Computed values

Co89Hf11 glass / r2SCAN (remark: a learned potential made the glass; some cells are partly ordered) / vibrational entropy at 300 K: 3.82 k_B per atom / zero-point vibrational energy: 33.9 meV per atom
Au2RuLa8C (space group P-1, triclinic) / r2SCAN / energy above the ground-state hull: 73 meV per atom / crystal binding energy relative to isolated atoms: 4.75 eV atom⁻¹ / total DOS at the Fermi energy: 0.80 per eV per atom / γ_band: 22.7 mJ/(mol K²) / crystal density: 7.39 g cm⁻³ / ΔE_f with SOC: -0.399 eV atom⁻¹
Al2Ba3As4 (space group Pnma, orthorhombic) / r²SCAN+rVV10 / vibrational entropy at 50 K: 52.2 J/(mol K) / vibrational entropy at 100 K: 137.7 J/(mol K) / vibrational entropy at 200 K: 261.9 J/(mol K) / vibrational entropy at 298 K: 344.7 J/(mol K) / vibrational entropy at 600 K: 496.8 J/(mol K) / vibrational entropy at 1000 K: 610.2 J/(mol K)
RuNiCoNb (space group Pmmm, orthorhombic) / r2SCAN / energy above the ground-state hull: 27 meV per atom / crystal binding energy relative to isolated atoms: 5.72 eV atom⁻¹ / total DOS at the Fermi energy: 0.54 per eV per atom / γ_band: 5.12 mJ/(mol K²) / crystal density: 9.94 g cm⁻³
Ba2MnZrSe5 (space group Cmc21) / r²SCAN+rVV10 / isochoric molar heat capacity at 50 K: 96.3 J/(mol K) / isochoric molar heat capacity at 100 K: 169.2 J/(mol K) / isochoric molar heat capacity at 200 K: 207.0 J/(mol K) / isochoric molar heat capacity at 298 K: 216.0 J/(mol K) / isochoric molar heat capacity at 600 K: 222.3 J/(mol K) / isochoric molar heat capacity at 1000 K: 224.1 J/(mol K)
Ga4Mn2Y (space group I4/mmm, tetragonal) / r2SCAN / energy above the ground-state hull: 72 meV per atom / crystal binding energy relative to isolated atoms: 3.53 eV atom⁻¹ / total DOS at the Fermi energy: 0.38 per eV per atom / γ_band: 6.23 mJ/(mol K²) / crystal density: 6.82 g cm⁻³
IrRuY (space group Imma, orthorhombic) / r2SCAN / energy above the ground-state hull: 4 meV per atom / crystal binding energy relative to isolated atoms: 6.45 eV atom⁻¹ / total DOS at the Fermi energy: 0.81 per eV per atom / γ_band: 5.76 mJ/(mol K²) / crystal density: 11.92 g cm⁻³ / ΔE_f with SOC: -0.609 eV atom⁻¹
AuIr2Hf2 (space group P4/mbm, tetragonal) / r2SCAN / energy above the ground-state hull: 75 meV per atom / crystal binding energy relative to isolated atoms: 6.88 eV atom⁻¹ / total DOS at the Fermi energy: 0.52 per eV per atom / γ_band: 6.10 mJ/(mol K²) / crystal density: 17.3 g cm⁻³ / ΔE_f with SOC: -0.808 eV atom⁻¹